Computed values

BaBr$_2$F$_8$ (barium tetrafluoridobromate(III)) (space group I$\bar{4}$, No. 82)
functional: r²SCAN shifted to the HSE06 gap
n$_o$(589 nm): 1.76
refractive index n in the crystallographic c direction at λ = 589 nm: 1.58

K2TcO4 (space group C2/m)
functional: r²SCAN shifted to the HSE06 gap
refractive index at 589 nm approximately along c*: 1.79
refractive index for 589 nm light polarised at an angle of 16° to the a-axis: 1.86
real part of the refractive index at 589 nm with the electric field 16° off the b axis: 1.87